| formula | symmetry | theory | lowest optical phonon at the zone centre (negative if imaginary) [cm⁻¹] |
|---|---|---|---|
| Cd2Sn2SSe2Te | Pmm2 | DFT (LDA) | -37.67 |